Computed values

hybrid DFT (HSE06) predicts that Sc₂VAsO₈ (space group No. 38) (+2.25% biaxial strain parallel to (001)) has a d_max from O to its first coordination shell of 1.770 angstrom and a perpendicular strain ε⊥ along the (001) normal of -2.214 %.
HSE06+D3 predicts that C₄H₆N₆O₃ (space group No. 15) (-2.4% biaxial strain parallel to (001)) has a d_max from O to its first coordination shell of 1.351 angstrom.